Crystal	Theory	Result
MoSe2(0001) (P63/mmc)/MgAl2O4(111) (Fd-3m)	r²SCAN+rVV10 with HSE06 band edges	valence band offset (MoSe2 relative to MgAl2O4) 0.515 eV; conduction band offset (MoSe2 relative to MgAl2O4) -5.35 eV
AlAs(110) (F-43m)/Nb2O5(100) (C2/c)	r²SCAN+rVV10 with HSE06 band edges	valence band offset (AlAs relative to Nb2O5) 2.90 eV; conduction band offset (AlAs relative to Nb2O5) 0.77 eV